First-principles data

Electrons in CaAl2Sb2O7 (R32) was studied in r2SCAN + spin-orbit coupling, where its thermopower at 900 K for a doping level of 1e+18 cm⁻³ equals -706 uV/K, its thermopower at 900 K for a doping level of 1e+19 cm⁻³ equals -508 uV/K, its thermopower at 900 K for a doping level of 1e+20 cm⁻³ equals -309 uV/K and its thermopower at 900 K for a doping level of 1e+21 cm⁻³ equals -116 uV/K.

Within r2SCAN+rVV10, Sr2BaS3 (P-3m1, No. 164) is found to have an energy above the hull (EAH) of 12 meV/atom, an E_coh per atom of 5.02 eV per atom and a mass density of 3.91 g/cc.

Within HSE06 + spin-orbit coupling, electron transport in Cd2P3Cl (C2/c, No. 15) is found to have a thermopower at 600 K for a doping level of 1e+18 cm⁻³ of -519 uV/K, a thermopower at 600 K for a doping level of 1e+19 cm⁻³ of -323 uV/K, a thermopower at 600 K for a doping level of 1e+20 cm⁻³ of -146 uV/K and a thermopower at 600 K for a doping level of 1e+21 cm⁻³ of -34 uV/K.

GaNiPt2 (I4/mmm, No. 139) was studied in DFT-r2SCAN, where its log-log slope of magnetic moment versus volume equals 2.08 and its bulk modulus of elasticity equals 214 GPa.

Within r2SCAN + spin-orbit coupling, CaSnS2F (P4/nmm) (remark: The undoped crystal's own electrons and holes change the coefficient by 10 μV/K or more up to 10²¹ per cm³ at 300 K, up to 10²¹ at 600 K and up to 10²¹ at 900 K, and the second set's often at heavier doping and lower temperature too. Those values, of which some even have their sign reversed, hang on the overlap, and on giving electrons and holes the same relaxation time. r2SCAN can close a real gap) is found to have an undoped a-axis Seebeck coefficient at 300 K of -3 uV/K, an undoped a-axis Seebeck coefficient at 600 K of -6 uV/K, an undoped a-axis Seebeck coefficient at 900 K of -8 uV/K and an undoped c-axis Seebeck coefficient at 300 K of -2 uV/K.

AuYTe2 (R3m) (on the lattice of AgYTe2) was studied in rVV10, where its computed energy band gap equals 0.00 eV.

Within DFT-r2SCAN, AlZnCa2 (P4/mmm, No. 123) is found to have a volume-normalized absorption cross section of a small nanosphere in water (400–700 nm) of 23 μm²/μm³ and a volume-normalized absorption cross section of a small nanosphere in water (700–1350 nm) of 8.5 μm²/μm³.

Within r2SCAN + spin-orbit coupling, Al2MnNb6 (P-62m, No. 189) is found to have a MAE density of -0.18 MJ/m³ and a magnetocrystalline anisotropy energy of -0.18 meV per magnetic atom.